DFT results

CsAgO (I4/mmm) was studied in r2SCAN+rVV10, where its cell volume (24 atoms) equals 629.3 Å³.

Within r2SCAN meta-GGA, NaFe6Ge6 (Immm) is found to have a unit cell volume of 361.4 Å³ and a number of atoms in the cell of 26.

AlRhCo2 (R-3m) was studied in MACE-MPA-0 (machine-learned potential), where its volume of the conventional unit cell (hexagonal axes) equals 150.2 Å³ and its number of formula units Z equals 3.

Within PET-MAD-S 1.6 (machine-learned potential), BaMg2Cu2 (I4/mmm) is found to have a unit cell volume of 234.5 Å³ and a number of atoms in the cell of 10.

Within Stillinger-Weber (force field), Cd3Hg3Se2TeS3 (Cm) is found to have a volume of the conventional unit cell (Z = 2) of 653.8 Å³.

BaSrV4N8 (P-31m) was studied in r2SCAN meta-GGA, where its cell volume equals 206.6 Å³, its number of formula units Z equals 1 and its volume per atom equals 14.76 Å³.

Within r2SCAN+U+rVV10, KMnBr2F (P4/mmm) is found to have a cell volume (5 atoms) of 120.4 Å³.

Zr4V3CrGe4 (C2/m) was studied in optPBE-vdW, where its cell volume V equals 406.5 Å³, its number of atoms in the cell equals 24 and its volume per atom equals 16.94 Å³.

HfZn3 (I4/mmm) was studied in HSE06 hybrid DFT, where its conventional cell volume (Z = 2) equals 129.8 Å³ and its volume per atom equals 16.23 Å³.

PbHfO3 (P4mm) was studied in SevenNet-0 (machine-learned potential), where its cell volume V (Z = 1) equals 72.77 Å³ and its volume per atom equals 14.55 Å³.

PdPtS2 (Pmmm) was studied in r2SCAN meta-GGA, where its volume of the unit cell equals 75.12 Å³, its number of formula units Z equals 1 and its volume per atom equals 18.78 Å³.

Within r2SCAN meta-GGA, Hf2TiTaGa2 (P-4m2) is found to have a conventional cell volume of 109.6 Å³ and a number of atoms in the cell of 6.

YZr2N3 (I4/mmm) was studied in r2SCAN meta-GGA, where its volume of the unit cell equals 462.6 Å³, its number of atoms in the cell equals 36 and its volume per atom equals 12.85 Å³.

Within rigid-ion Morse (force field), BaSrTi2O6 (Fm-3m) is found to have a cell volume of 498.5 Å³, a number of atoms in the cell of 40 and a volume per atom of 12.46 Å³.

Cs3KRb2Au3Br3 (Cm) was studied in PET-MAD-S 1.6 (machine-learned potential), where its conventional cell volume equals 1047 Å³ and its number of formula units Z equals 2.

RbBiF6 (R-3) was studied in DFT (PBE), where its cell volume (hexagonal axes) equals 462.0 Å³ and its number of atoms in the cell equals 24.

Within HSE06 hybrid DFT, Hg2Cd4TeSSe4 (Cm) is found to have a unit cell volume (Z = 2) of 708.4 Å³ and a volume per atom of 29.52 Å³.

La2Si2O7 (C2/m) was studied in DFT (PBEsol), where its unit cell volume equals 320.0 Å³ and its number of formula units Z equals 2.

Within r2SCAN meta-GGA, Sr2FeMoO6 (I4/mmm) is found to have a unit cell volume (Z = 2) of 246.5 Å³.

PdGa2Br4Cl2 (I4/mmm) was studied in r2SCAN meta-GGA, where its volume of the conventional unit cell (18 atoms) equals 489.9 Å³ and its volume per atom equals 27.22 Å³.

Co2Ni3CuAl6 (Pmm2) was studied in DFT (PBEsol), where its unit cell volume (12 atoms) equals 141.0 Å³.

Within r2SCAN+rVV10, Cs5RuO4F2 (Amm2) is found to have a unit-cell volume of 603.4 Å³, a number of formula units Z of 2 and a volume per atom of 25.14 Å³.

Within PBEsol+D3, Mg2SnZnO4 (Pmm2) is found to have a volume of the conventional unit cell (8 atoms) of 93.59 Å³.

Within r2SCAN meta-GGA, FeNi3Ge (C2/c) is found to have a volume of the unit cell of 227.4 Å³ and a number of atoms in the cell of 20.

Zr2Ir2Si (C2/m) was studied in DFT (PBE), where its unit cell volume equals 353.0 Å³ and its number of formula units Z equals 4.

Within r2SCAN+D3(BJ), In2Sb2S3Te3 (R-3m) is found to have a cell volume (hexagonal axes, 30 atoms) of 809.6 Å³ and a volume per atom of 26.99 Å³.

Ag2MnSnTe4 (I-42m) was studied in r2SCAN+rVV10, where its unit-cell volume (16 atoms) equals 517.6 Å³.

Within WC, RbCl (P63/mmc) is found to have a cell volume V (Z = 2) of 174.4 Å³.

Within r2SCAN meta-GGA, AgGaSi2As2P2 (P-4) is found to have a conventional cell volume (Z = 2) of 333.8 Å³.

Within DFT (PBEsol), BaAsBr (Cc) is found to have a unit cell volume of 398.5 Å³ and a number of atoms in the cell of 12.

Cs2PbMgBr6 (Pmm2) was studied in r2SCAN+rVV10, where its volume of the conventional unit cell (10 atoms) equals 361.3 Å³ and its volume per atom equals 36.13 Å³.

Within DFT (PBEsol), NaInSiO4 (I-4) is found to have a cell volume V (14 atoms) of 212.7 Å³ and a volume per atom of 15.19 Å³.